Computed values

## SrSc2O4 (strontium scandate) (Fd-3m, #227), CB electrons
r2SCAN with spin–orbit coupling results
Seebeck coefficient at 900 K (doping 1e+18 per cm³): -690 μV/K
Seebeck coefficient at 900 K (doping 1e+19 per cm³): -492 μV/K
Seebeck coefficient at 900 K (doping 1e+20 per cm³): -297 μV/K
Seebeck coefficient at 900 K (doping 1e+21 per cm³): -124 μV/K

## Bi3AsS6 (Cmc2_1, #36), hole transport
r2SCAN with spin–orbit coupling results
remark: The undoped crystal's own electrons and holes change the coefficient by 10 μV/K or more up to 10¹⁸ per cm³ at 900 K, and the second set's often at heavier doping and lower temperature too. Those values hang on the gap, and on giving electrons and holes the same relaxation time. r2SCAN usually makes a gap too narrow. HSE06 gives these bands a gap of 1.38 eV
Seebeck coefficient at 900 K (doping 1e+18 per cm³): 391 μV/K
Seebeck coefficient at 900 K (doping 1e+19 per cm³): 552 μV/K
Seebeck coefficient at 900 K (doping 1e+20 per cm³): 363 μV/K
Seebeck coefficient at 900 K (doping 1e+21 per cm³): 164 μV/K

## BiInTa2O8 (bismuth indium tantalum oxide) (P-1, #2), hole transport
r2SCAN with spin–orbit coupling results
remark: The holes are so heavy that they may hop rather than move in bands, which the calculation assumes
Seebeck coefficient at 900 K (doping 1e+18 per cm³): 814 μV/K
Seebeck coefficient at 900 K (doping 1e+19 per cm³): 616 μV/K
Seebeck coefficient at 900 K (doping 1e+20 per cm³): 417 μV/K
Seebeck coefficient at 900 K (doping 1e+21 per cm³): 217 μV/K

## CaLa2PtO6 (calcium lanthanum platinum oxide) (P2_1/c, #14), hole transport
HSE06 with spin–orbit coupling results
remark: The holes are so heavy that they may hop rather than move in bands, which the calculation assumes
Seebeck coefficient at 900 K (doping 1e+18 per cm³): 812 μV/K
Seebeck coefficient at 900 K (doping 1e+19 per cm³): 614 μV/K
Seebeck coefficient at 900 K (doping 1e+20 per cm³): 416 μV/K
Seebeck coefficient at 900 K (doping 1e+21 per cm³): 217 μV/K

## ZnInPS (R3m, #160), CB electrons
r2SCAN with spin–orbit coupling results
Seebeck coefficient at 900 K (doping 1e+18 per cm³): -407 μV/K
Seebeck coefficient at 900 K (doping 1e+19 per cm³): -218 μV/K
Seebeck coefficient at 900 K (doping 1e+20 per cm³): -83 μV/K

## NdBi2O4I (P4/mmm), holes
hybrid DFT (HSE06) results
Seebeck coefficient at 900 K (doping 1e+18 per cm³): 734 μV/K
Seebeck coefficient at 900 K (doping 1e+19 per cm³): 536 μV/K
Seebeck coefficient at 900 K (doping 1e+20 per cm³): 339 μV/K
Seebeck coefficient at 900 K (doping 1e+21 per cm³): 159 μV/K

## Sr2H3I (P-3m1, #164), CB electrons
r2SCAN with spin–orbit coupling results
Seebeck coefficient at 900 K (doping 1e+18 per cm³): -778 μV/K
Seebeck coefficient at 900 K (doping 1e+19 per cm³): -580 μV/K
Seebeck coefficient at 900 K (doping 1e+20 per cm³): -382 μV/K
Seebeck coefficient at 900 K (doping 1e+21 per cm³): -190 μV/K

## sodalite-type Ca4Al6O12S (I-43m, #217), CB electrons
HSE06 with spin–orbit coupling results
Seebeck coefficient at 900 K (doping 1e+18 per cm³): -531 μV/K
Seebeck coefficient at 900 K (doping 1e+19 per cm³): -335 μV/K
Seebeck coefficient at 900 K (doping 1e+20 per cm³): -153 μV/K